Compound, Space group, Functional, Remark, net magnetic moment per f.u. [Bohr magnetons]
hexagonal ReMo₃S₄Se₄, "P6̄m2, #187", PBE+D3(BJ), another spin order may be lower, 0.51
HgZn2Te3, Imm2, HSE, -, 0.00
tetragonal calcium copper oxide CaCu₂O₄, "I4₁/a, #88", r²SCAN, -, 0.00
monoclinic Cd₂Si₂As₃P, "C2, #5", B3LYP, -, 0.00
tetragonal Y₂Ca₂TeSe₃, "I4/mmm, #139", r²SCAN, -, 0.00
orthorhombic thallium copper hafnium selenide TlCuHfSe₃, "Cmcm, #63", HSE, -, 0.00
tetragonal intermetallic WMn₂In, "P4/mmm, #123", rSCAN, another spin order may be lower, 5.59
orthorhombic intermetallic Co₇Ni₃, "Amm2, #38", r²SCAN, -, 15.05
tetragonal intermetallic Ti₂Nb₅, "I4/mmm, #139", r²SCAN, -, 0.00
monoclinic intermetallic Fe₂Ni₈Rh, "C2/m, #12", r²SCAN, -, 12.57
cubic tin(IV) sulfide, "Fd3̄m, #227", HSE, -, 0.00
cubic lithium beryllium arsenide LiBeAs, "F4̄3m, #216", r²SCAN, -, 0.00
rhombohedral Dy₂SeS, "R3̄m, #166", r²SCAN, 4f moments left out, 0.00
rhombohedral HfBiFeCaO₆, "R3, #146", PBEsol+SOC, not the ground state, 4.99
Mn5O8, R-3m, r²SCAN+U, -, 9.00
beta-lutetium pyrosilicate, -, r²SCAN, -, 0.00
orthorhombic sodium dititanate, "Ima2, #46", r²SCAN, -, 0.00
orthorhombic MgNa₅SiAs, "Pmmn, #59", GGA-PBE, -, 0.00
hexagonal Bi2Ge2Te5, P-3m1, r²SCAN+D4, -, 0.00
orthorhombic scandium gallium silicide Sc₆GaSi₂, "Immm, #71", r²SCAN, the magnetic order is undecided, 0.00
orthorhombic rhenium beryllium boride Re₆BeB₂, "Fddd, #70", r²SCAN, -, 0.00
monoclinic intermetallic MnNiGa₂, "C2/m, #12", r²SCAN, -, 0.00
K2MnSiSe4, I-42m, r²SCAN, -, 0.00
tetradymite-type Sb2Te2Se, R-3m, r²SCAN+D4, -, 0.00
GdAg2, I4/mmm, GGA-PBE, in its own antiferromagnetic order, 0.00
rutile vanadium dioxide, "P4₂/mnm, #136", GGA-PBEsol, -, 1.00
tetragonal intermetallic HgPb₃, "P4/mmm, #123", r²SCAN, -, 0.00
PbSi2O5, Pnma, r²SCAN, -, 0.00
orthorhombic intermetallic LaCoAl, "Pbcm, #57", r²SCAN, -, 0.00
monoclinic intermetallic PtCoMn₄, "P2₁/m, #11", GGA-PBEsol, doubtful, 0.36
Lu2IrPd, P4/mmm, r²SCAN, the magnetic order is undecided, 0.00
orthorhombic samarium orthoaluminate, -, r²SCAN, 4f moments left out, 0.00